Crystal, Space group, Method, Result
AuNiBa6, "P-31c, trigonal", HSE06, conventional cell volume 832.5 Å³; number of formula units Z 2
Pb2ScTaO6, R3, r2SCAN, conventional cell volume (hexagonal axes) 408.3 Å³; number of formula units Z 3